DFT results

The (100) surface of Hf4Se [I-42d] (8.2 Å film) was studied in r2SCAN, where its mean density of states in a window of roughly ±0.2 eV centred on EF equals 1.114 states/eV per atom. Within HSE12s, Nb2CuSn [P4/mmm] is found to have a mean density of states in a window of roughly ±0.2 eV centred on EF of 0.378 states/eV per atom, a single-crystal elastic constant C11 of 183.8 GPa, a single-crystal elastic constant C12 of 186.3 GPa, a single-crystal elastic constant C13 of 109.8 GPa, a single-crystal elastic constant C33 of 250.7 GPa and a single-crystal elastic constant C44 of 106.1 GPa.